Simulation summary

PBEsol0 gives SiO$_{2}$ (P6$_{3}$22, #182) a volume of the conventional unit cell of 190.0 Å³ and a number of atoms in the cell of 12.
optPBE-vdW predicts that the lead hafnium selenide PbHfSe$_{3}$ (P$\bar{1}$, #2) has a volume of the conventional unit cell of 288.7 Å³ and a number of formula units Z of 2.
r2SCAN meta-GGA predicts that beta′-MoO$_{3}$ has a volume of the conventional unit cell of 429.2 Å³, a number of atoms in the cell of 32 and a volume per atom of 13.41 Å³.
r2SCAN+U+rVV10 gives the lanthanum nickel rhenium oxide La$_{2}$NiReO$_{6}$ (R$\bar{3}$, #148) a volume of the conventional unit cell (hexagonal axes) of 371.1 Å³ and a number of formula units Z of 3.
r2SCAN+rVV10 predicts that HfK$_{2}$Te$_{2}$Cl (P$\bar{3}$m1, #164) has a volume of the conventional unit cell (6 atoms) of 181.1 Å³.
r2SCAN+D3(BJ) predicts that C6H8N8O8 (C2/m) has a volume of the conventional unit cell of 560.5 Å³ and a number of atoms in the cell of 60.
PET-OMAD-S+D3(BJ) (machine-learned potential) predicts that rhombohedral InSe has a volume of the conventional unit cell (hexagonal axes) of 327.7 Å³ and a number of formula units Z of 6.
r2SCAN+D4 gives As$_{2}$S$_{3}$ (P2$_{1}$/m, #11) a volume of the conventional unit cell of 222.4 Å³ and a number of formula units Z of 2.
rVV10 gives WSCl4 (P-1) a volume of the conventional unit cell (12 atoms) of 307.4 Å³.
r2SCAN meta-GGA predicts that the indium aluminum nitride In$_{3}$Al$_{2}$N$_{5}$ (Pna2$_{1}$, #33) has a volume of the conventional unit cell of 529.6 Å³, a number of formula units Z of 4 and a volume per atom of 13.24 Å³.
HSE06 hybrid DFT gives the copper silver tin antimonide Cu$_{3}$Ag$_{3}$Sn$_{2}$Sb$_{2}$ (Pm, #6) a volume of the conventional unit cell (10 atoms) of 198.1 Å³.
DFT (PBEsol) predicts that the Fe-Pt-Ni compound Fe$_{2}$PtNi$_{5}$ (Pmmm, #47) has a volume of the conventional unit cell of 90.23 Å³ and a number of atoms in the cell of 8.
DFT (PBEsol) predicts that the Ni-Al compound Ni$_{3}$Al (Cmmm, #65) has a volume of the conventional unit cell of 87.63 Å³ and a number of formula units Z of 2.
r2SCAN meta-GGA gives MoF3 (P4/mmm) a volume of the conventional unit cell of 276.0 Å³ and a number of formula units Z of 4.
PET-MAD-S 1.6 (machine-learned potential) gives the Li-Mg-Pt-Sn compound LiMgPtSn (F$\bar{4}$3m, #216) a volume of the conventional unit cell of 266.2 Å³, a number of atoms in the cell of 16 and a volume per atom of 16.64 Å³.
r2SCAN meta-GGA predicts that In (R$\bar{3}$m, #166) has a volume of the conventional unit cell (hexagonal axes) of 79.09 Å³ and a number of atoms in the cell of 3.
PET-OMat-S (machine-learned potential) predicts that the La-Co compound La$_{2}$Co$_{17}$ (R$\bar{3}$m, #166) has a volume of the conventional unit cell (hexagonal axes, 57 atoms) of 750.9 Å³.
r2SCAN meta-GGA gives the aluminum chromium nitride AlCrN$_{2}$ (R$\bar{3}$m, #166) a volume of the conventional unit cell (hexagonal axes) of 103.0 Å³, a number of atoms in the cell of 12 and a volume per atom of 8.580 Å³.
DFT (PBE) gives the Gd-Pd-Al compound Gd$_{3}$PdAl$_{5}$ (P$\bar{6}$2m, #189) a volume of the conventional unit cell of 191.0 Å³, a number of atoms in the cell of 9 and a volume per atom of 21.22 Å³.
rev-vdW-DF2 predicts that PdP$_{2}$F$_{12}$ (P$\bar{1}$, #2) has a volume of the conventional unit cell (Z = 1) of 189.5 Å³ and a volume per atom of 12.63 Å³.
SevenNet-0 (machine-learned potential) gives Mo2GeSi (Fm-3m) a volume of the conventional unit cell (16 atoms) of 237.3 Å³.
HSE06 hybrid DFT predicts that the bismuth telluride Bi$_{2}$Te$_{3}$ (Fddd, #70) has a volume of the conventional unit cell of 3018 Å³ and a number of atoms in the cell of 80.
GFN1-xTB (tight binding) gives InGaN2 (Pna21) a volume of the conventional unit cell of 237.9 Å³ and a number of formula units Z of 4.
GFN1-xTB (tight binding) predicts that Cu4BrCl3 (P-43m) has a volume of the conventional unit cell of 173.5 Å³ and a number of formula units Z of 1.
HSE06+D3 predicts that the bismuth zinc titanium oxide Bi$_{2}$ZnTiO$_{6}$ (Amm2, #38) has a volume of the conventional unit cell (20 atoms) of 261.2 Å³.
r2SCAN meta-GGA predicts that the titanium tantalum nitride Ti$_{4}$TaN$_{4}$ (I4/m, #87) has a volume of the conventional unit cell (18 atoms) of 191.2 Å³.
optB88-vdW predicts that CaF2-type NiSi$_{2}$ has a volume of the conventional unit cell (12 atoms) of 163.2 Å³.
DFT (PBEsol) predicts that KSrSb (P63/mmc) has a volume of the conventional unit cell (6 atoms) of 204.9 Å³.
rev-vdW-DF2 predicts that GaSe (P-6m2) has a volume of the conventional unit cell (Z = 4) of 200.1 Å³ and a volume per atom of 25.01 Å³.
r2SCAN+U gives AuCuAgRb$_{4}$F$_{11}$ (P4$_{2}$/mmc, #131) a volume of the conventional unit cell (36 atoms) of 645.5 Å³.
r2SCAN meta-GGA gives orthorhombic Mg6AlBi (Amm2) a volume of the conventional unit cell of 362.4 Å³, a number of atoms in the cell of 16 and a volume per atom of 22.65 Å³.
r2SCAN meta-GGA predicts that tetragonal Ag2BeSiSe4 (I-4) has a volume of the conventional unit cell (16 atoms) of 357.3 Å³ and a volume per atom of 22.33 Å³.